First-principles data

SbSeBr (No. 156); rev-vdW-DF2; volume of the unit cell (3 atoms) 89.47 Å³; volume per atom 29.82 Å³
TiAg (No. 166); PET-OMat-S (machine-learned potential); cell volume V (hexagonal axes) 103.7 Å³; number of atoms in the cell 6
La3ScS4 (Cmmm); PET-OMAD-S (machine-learned potential); cell volume V 362.8 Å³; number of formula units Z 2
CrFe2F9 (No. 164); PBE+U; conventional cell volume 176.8 Å³; number of atoms in the cell 12
L12 ScAl3 (No. 221); DFT (r2SCAN); volume of the unit cell 68.20 Å³; number of atoms in the cell 4
Ti3Mo (Imma); DFT (r2SCAN); unit cell volume 263.9 Å³; number of formula units Z 4
Ba3SnS4O (No. 160); DFT (r2SCAN); cell volume V (hexagonal axes, Z = 3) 825.6 Å³
GeSiO4 (Pmn21); SevenNet-l3i5 (machine-learned potential); volume of the unit cell 106.0 Å³; number of atoms in the cell 12; volume per atom 8.836 Å³
Li2FeS3 (No. 12); DFT (PBEsol); unit-cell volume (24 atoms) 354.1 Å³
Cu2ZnSnS4 (No. 6); DFT (r2SCAN); unit cell volume 154.6 Å³; number of atoms in the cell 8
FeBi6O12 (No. 148); DFT (PBEsol); volume of the conventional unit cell (hexagonal axes, Z = 3) 807.1 Å³
Be6BN4 (No. 164); DFT (r2SCAN); cell volume 151.4 Å³; number of formula units Z 2
B1 NaBr; CHGNet 0.3.0 (machine-learned potential); unit-cell volume 222.0 Å³; number of atoms in the cell 8
ZnGeAsP (Pmc21); hybrid DFT (HSE06); volume of the unit cell 171.5 Å³; number of formula units Z 2
In2B3As3Sb2 (No. 44); DFT (PBEsol); volume of the conventional unit cell (Z = 2) 411.2 Å³
Ta4Ni3CuSi4 (No. 6); DFT (r2SCAN); volume of the unit cell (12 atoms) 160.4 Å³
ordered Mg0.5Hg0.5S (No. 141); PET-OMAD-S (machine-learned potential); unit cell volume 306.0 Å³; number of atoms in the cell 16
NbPd2 (No. 71); PET-OMAD-S (machine-learned potential); unit-cell volume 91.59 Å³; number of formula units Z 2; volume per atom 15.27 Å³
Sc3B4Se (R-3m); DFT (PBEsol); conventional cell volume (hexagonal axes) 286.6 Å³; number of formula units Z 3
BiAlO3 (No. 194); SevenNet-l3i5 (machine-learned potential); volume of the unit cell (Z = 2) 131.3 Å³
YMg4Al7C8 (No. 1); r²SCANh; unit-cell volume (20 atoms) 239.2 Å³
Heusler YPd2Pb (Fm-3m); PET-OMAD-S (machine-learned potential); unit cell volume 311.7 Å³; number of formula units Z 4
CSi3 (Fmm2); optB88-vdW; volume of the conventional unit cell 257.2 Å³; number of atoms in the cell 16
YHfSbO6 (No. 2); DFT (PBEsol); volume of the unit cell 217.8 Å³; number of atoms in the cell 18
tavorite-type FeSO4F (No. 15); PBE+U; cell volume (Z = 4) 349.2 Å³
Y5CTe5 (No. 12); r²SCAN+rVV10; cell volume (22 atoms) 631.0 Å³
Ta6NiGe2 (No. 189); DFT (PBEsol); unit cell volume (Z = 1) 145.9 Å³
antifluorite Mg2Si; DFT (PBEsol); volume of the unit cell 252.9 Å³; number of formula units Z 4
CsRbK2I4 (No. 10); DFT (PBEsol); unit cell volume 379.4 Å³; number of formula units Z 1; volume per atom 47.42 Å³
PtPd2Al (No. 123); rMS-RPBEl; volume of the unit cell 57.81 Å³; number of atoms in the cell 4; volume per atom 14.45 Å³
orthorhombic GdScO3; DFT (r2SCAN); cell volume V 250.2 Å³; number of atoms in the cell 20
CsRbW4O12 (No. 216); PET-OMAD-S (machine-learned potential); volume of the unit cell 1105 Å³; number of formula units Z 4; volume per atom 15.35 Å³